First-principles data

GGA-PBEsol gives Ba2TiSnO6 in P4/mmm, No. 123 a cell volume V of 133.4 Å³ and a number of atoms in the cell of 10.

r²SCAN gives BeZnSi2Sb2P2 in C2, No. 5 a unit-cell volume of 346.0 Å³ and a number of atoms in the cell of 16.

MACE-MPA-0 (machine-learned potential) gives LaAsO4 in I41/a a volume of the conventional unit cell (24 atoms) of 327.6 Å³ and a volume per atom of 13.65 Å³.

GGA-PBE predicts that MgSnZn2O4 in C2/m, No. 12 has a unit cell volume of 196.4 Å³, a number of formula units Z of 2 and a volume per atom of 12.28 Å³.

GGA-PBEsol predicts that PbSi5Ge4C2 in Cm, No. 8 has a volume of the unit cell of 444.4 Å³ and a number of formula units Z of 2.

HISS gives Ga2AsSb in P3m1, No. 156 a unit cell volume of 405.5 Å³ and a number of formula units Z of 4.

r²SCAN predicts that Co5CuAl6 in Cmmm, No. 65 has a unit cell volume of 281.3 Å³ and a number of formula units Z of 2.

PET-OMAD-S (machine-learned potential) predicts that BaCuAs in P-6m2, No. 187 has a volume of the conventional unit cell (3 atoms) of 72.98 Å³.